DFT results

* monoclinic GaPd2Dy2 (C2/c): r²SCAN logarithmic average phonon frequency ω_log in r2SCAN 9.9 meV, clean-limit London penetration depth (r2SCAN) 79 nm, ξ_clean (r²SCAN) 543 nm, λep⟨(ħω)²⟩ 67.7 meV²
* Ti4Nb5Re (P4/m): r²SCAN logarithmic average phonon frequency ω_log in r2SCAN 14.0 meV, clean-limit London penetration depth (r2SCAN) 62 nm, coherence length ξ of the defect-free superconductor 18 nm, relative spread of the superconducting gap Δk across the Fermi surface in r2SCAN 23 %, electron–phonon coupling constant times mean square phonon energy in r2SCAN 324 meV²